Calculated properties

1. ZrNbCAs (P-6m2, hexagonal), rich: C: r2SCAN meta-GGA surface energy γ of the lowest-energy face in its most stable termination at the carbon-rich limit 1.78 J/m^2, electron work function for the energetically most favorable surface orientation and termination in the carbon-rich limit 5.76 eV